Q: What does r2SCAN give for BaAsF (Cmcm, orthorhombic) (-1% biaxial strain parallel to (001))?
A: The min. optical phonon freq. at Γ (imag. as negative) is 83.03 cm^-1.

Q: What does revTPSS give for Ca2Pd3In (R-3m, rhombohedral)?
A: The electronic density of states near the Fermi level (within about 0.2 eV) is 0.438 states/eV per atom.

Q: What does HSE06 give for the (10-1) facet of NaH3Se2O6 (sodium trihydrogen selenite) (P2_1/c, monoclinic) (terminated by H (out of HO), with O, O (out of HO), O, NaHSe2, O and HO beneath, from the bulk band edges)?
A: The surface electron affinity is 2.23 eV.

Q: What does HISS give for ordered Mg0.5Hg0.5Te (Pmn2_1, orthorhombic)?
A: The min. optical phonon freq. at Γ (imag. as negative) is 12.73 cm^-1.

Measurements on unstrained TiO2 (phase not stated) find a refractive index of 2.7 (at 632 nm, 298 K). Measurements on unstrained TiO2 (rutile, P42/mnm) find an electronic permittivity of 7.
Q: What does PBEsol give for baddeleyite titanium(IV) oxide (strained +4.5% in shear between [100] and [010])?
A: The min. optical phonon freq. at Γ (imag. as negative) is 129.6 cm^-1, the mean clamped-ion dielectric constant is 7.621 and the isotropically averaged refractive index n(λ → ∞) is 2.761.

Task: estimate the r2SCAN + spin-orbit coupling result for conduction-band electrons in WMo2Se4S2 (P3m1, trigonal) (remark: The undoped crystal's own electrons and holes change the coefficient by 10 μV/K or more up to 10¹⁸ per cm³ at 900 K, and the second set's often at heavier doping and lower temperature too. Those values hang on the gap, and on giving electrons and holes the same relaxation time. r2SCAN usually makes a gap too narrow. HSE06 gives these bands a gap of 1.13 eV).
Answer: thermopower S with 1e+18 carriers/cm³ at 300 K -464 μV K⁻¹, thermopower S with 1e+19 carriers/cm³ at 300 K -266 μV K⁻¹, thermopower S with 1e+20 carriers/cm³ at 300 K -82 μV K⁻¹ and thermopower S with 1e+21 carriers/cm³ at 300 K -42 μV K⁻¹

Task: estimate the r2SCAN shifted to the HSE06 gap result for scheelite-type CaMoO4 (I41/a).
Answer: direct absorption edge (α = 1 μm⁻¹) 5.13 eV, theoretical E_onset − Eg 0.25 eV, direct absorption edge (α = 10 μm⁻¹) 5.40 eV, coefficient of direct absorption for 589 nm light 0.00 per μm and maximum theoretical PV efficiency for a 0.5-micrometer-thick absorber (direct absorption only) 0.0 %

Q: What does r2SCAN give for CoPdSe4 (P21/c)?
A: The local magnetic moment on Co is 1.59 μB and the local magnetic moment on Pd is -0.10 μB.

Task: estimate the MS1 result for PbN3Br (P2_1/m, monoclinic).
Answer: theoretical minimum direct band gap 3.231 eV

Task: estimate the r2SCAN+U result for Rb3Np(PO4)2 (P-3m1, trigonal).
Answer: dNN(P–O) 1.51 Å, dNN(Np–O) 2.37 Å and dNN(Rb–O) 2.70 Å

Q: What does r2SCAN with HSE06's shift give for melt-quenched amorphous S40As37Sb23 (remark: a learned potential made the glass)?
A: The optical constant n at 1550 nm is 3.231.

Q: What does HSE06 give for Au at the Ni position (AuNi) in PdNiGe (P4/nmm, tetragonal) (1-in-8 replacement)?
A: The electronic density of states near the Fermi level (within about 0.4 eV) is 0.239 states/eV per atom.

Task: estimate the r2SCAN+U result for Sr16Cu8O23 (P-1, triclinic).
Answer: mean atoms-in-molecules (AIM) basin volume for Sr 16.4 Å^3, mean atoms-in-molecules (AIM) basin volume for Cu 13.1 Å^3 and mean atoms-in-molecules (AIM) basin volume for O 14.3 Å^3

Q: What does PBEsol+DMFT give for NbMo3S7Se (P3m1, trigonal)?
A: The maximum PM-phase persistent d-shell moment is 0.212 μB, the maximum short-time (τ = 0) d-shell moment is 1.742 μB and the quasiparticle mass enhancement factor m*/mb is 1.132.

Q: What does r2SCAN give for Y3IrS2 (I4/mmm, tetragonal)?
A: The unscreened free-carrier plasma energy ħω_p is 4.19 eV, the minimum Drude plasma frequency over polarization directions is 2.90 eV, the lowest plasmon frequency is 1.61 eV, the extent of the optically clear region above the plasmon energy is 0.00 eV, the solar absorptance of an opaque sample is 55 % and the visible light transmittance of a 10 nm film is 55 %.

Q: What does r2SCAN+rVV10 give for SrAg2AlSe4 (I222, orthorhombic)?
A: The absorption cross section per unit volume of a small sphere in water from 400 to 700 nm is 6.8 μm²/μm³ and the absorption cross section per unit volume of a small sphere in water from 700 to 1350 nm is 8.5 μm²/μm³.

Q: What does MACE-MPA-0+D3(BJ) (machine-learned potential) give for AsCl5 (arsenic(V) chloride) (P6_3/mmc, hexagonal)?
A: The heat of formation is -0.69 eV per atom.

Task: estimate the r2SCAN result for Zr2Au3Al5 (Cmc21).
Answer: atomic volume 17.6 Å³/atom

Task: estimate the DD-RSH-CAM result for interstitial Te (Te_i) in ScSb3Te6 (R-3m, rhombohedral) (remark: further charges may be stable).
Answer: (0/+4) charge transition level above the VBM 0.21 eV and (0/+4) charge transition level below the CBM 0.73 eV

Q: What does r2SCAN+rVV10 give for Y3O4 (C2/m, monoclinic)?
A: The atomic volume is 14.8 Å³/atom.

Task: estimate the a dielectric-dependent hybrid + spin-orbit coupling result for the β-Ga2O3/β-(Al0.75Ga0.25)2O3 heterojunction, coherently strained to (−201)-oriented β-Al0.5Ga1.5O3 (remark: this method failed a lab check: barrier for holes).
Answer: valence band offset of β-Ga2O3 with respect to β-(Al0.75Ga0.25)2O3 0.392 eV

Task: estimate the HSE06 result for K4InBr5 (I4/m, tetragonal).
Answer: theoretical minimum direct band gap 3.779 eV

Task: estimate the r2SCAN+D3(BJ) result for NiTe (nickel monotelluride) (R-3m, rhombohedral) (uniaxial strain ∥ [1-100]: -1%).
Answer: electronic density of states near the Fermi level (within about 0.2 eV) 0.653 states/eV per atom, mean carrier speed at the Fermi energy 5.190 10⁵ m/s, total energy per atom referenced to zero strain 0.495 meV atom⁻¹ and uniaxial stress σ (positive in tension) -0.792 GPa

Task: estimate the r2SCAN+rVV10 result for TaWSe4 (Pm, monoclinic).
Answer: elastic modulus c11 189 GPa, elastic modulus c12 41.7 GPa, elastic modulus c13 10.6 GPa, elastic modulus c22 189 GPa, elastic modulus c23 10.4 GPa and elastic modulus c33 49.4 GPa